Computed values

1. Co1 Ga1 In1 O6 Sc1 [R3]: PET-OMat-S (machine-learned potential) bulk modulus 176 GPa
2. Al3 Cu1 Ir2 Y3 [P-62m]: r2SCAN bulk modulus 115 GPa
3. Hf1 Mg1 N4 Sc2 [P2/m], +3% uniaxial strain parallel to [100]: PBEsol (remark: without LO-TO splitting) ω_max(Γ) 656 1/cm
4. Mn1 S3 V2 [R-3c]: HSE06 calculated smallest valence-to-conduction band separation at the same k-point 2.93 eV